Calculated properties

When Mg$_2$ScTi$_3$S$_8$ (No. 166) is calculated with DFT (r2SCAN), the formation energy relative to the convex hull is 56 meV atom⁻¹, the atomisation energy per atom is 4.92 eV/atom, the total density of states (TDOS) at E$_F$ is 0.18 per eV per atom, the Sommerfeld parameter γ from the bare DOS at E$_F$ is 5.9 mJ/(mol K²) and the crystallographic density D$_x$ is 2.88 g cm⁻³.

When amorphous GaSeS (atomic ratio Ga:Se:S = 20:36:44) is calculated with r²SCAN+rVV10 (remark: a learned potential made the glass), the S$_{vib}$ at T = 300 K is 4.31 k_B per atom and the zero-point energy is 34.9 meV atom⁻¹.